Computed values

formula	symmetry	functional	largest electrons' part of the Pockels coefficient [pm/V]
tetragonal Ba4Zr3TiO12	I4mm	r²SCAN	0.42
CaIn2As2O7	R32	r²SCAN	1.01